Simulation summary

compound, symmetry, method, result
TaWO5I, Cm, r2SCAN meta-GGA, ion-clamped dielectric constant 5.63
Zr2PbBaO6, R3, HSE06 hybrid DFT, ion-clamped dielectric constant 4.69; lowest optical phonon frequency ω_opt(Γ) 34 cm⁻¹; max. Gamma-point phonon frequency (incl. LO/TO splitting) 810 cm⁻¹
Y2Nd2Ba3O9, R32, r2SCAN meta-GGA, ion-clamped dielectric constant 3.96; lowest optical phonon frequency ω_opt(Γ) 27 cm⁻¹; max. Gamma-point phonon frequency (incl. LO/TO splitting) 636 cm⁻¹; average polar-mode frequency ⟨ω⟩ 38 cm⁻¹
NbO3CN, P21/m, r2SCAN meta-GGA, ion-clamped dielectric constant 3.75
α-sodium metaaluminate, -, r2SCAN meta-GGA, "ion-clamped dielectric constant 2.79; lowest optic-mode frequency ω_opt,min 204 cm⁻¹; max. Gamma-point phonon frequency (incl. LO/TO splitting) 821 cm⁻¹; reciprocal effective permittivity for polarons (1/ε∞ − 1/ε0) 0.234"
Rb2MoO4, C2/m, r2SCAN meta-GGA, ion-clamped dielectric constant 2.60; lowest optical phonon frequency ω_opt(Γ) 43 cm⁻¹; max. Gamma-point phonon frequency (incl. LO/TO splitting) 907 cm⁻¹
Sr4CoTaO8, Cmmm, r2SCAN meta-GGA, "ion-clamped dielectric constant 4.58; lowest optic-mode frequency ω_opt,min 104 cm⁻¹; max. Gamma-point phonon frequency (incl. LO/TO splitting) 860 cm⁻¹; maximum principal refractive index n_max 2.16; maximum principal-axis Born charge Z* for Ta 7.71 e"
ScCN2F, Pmmm, r2SCAN meta-GGA, ion-clamped dielectric constant 3.61; lowest optical phonon frequency ω_opt(Γ) 161 cm⁻¹; max. Gamma-point phonon frequency (incl. LO/TO splitting) 2272 cm⁻¹
SnNaP, R3m, r2SCAN meta-GGA, ion-clamped dielectric constant 8.97; lowest optical phonon frequency ω_opt(Γ) 99 cm⁻¹; max. Gamma-point phonon frequency (incl. LO/TO splitting) 323 cm⁻¹; ν(Na) for oscillation in unison with its own images 118 cm⁻¹
FeSeS, P213, r2SCAN meta-GGA, ion-clamped dielectric constant 16.52; lowest optical phonon frequency ω_opt(Γ) 173 cm⁻¹; max. Gamma-point phonon frequency (incl. LO/TO splitting) 407 cm⁻¹; average polar-mode frequency ⟨ω⟩ 319 cm⁻¹
caesium tribromide, Pnma, r2SCAN meta-GGA, ion-clamped dielectric constant 3.48
beryllium carbonate, I-4, r2SCAN meta-GGA, ion-clamped dielectric constant 2.21; lowest optical phonon frequency ω_opt(Γ) 66 cm⁻¹; max. Gamma-point phonon frequency (incl. LO/TO splitting) 1771 cm⁻¹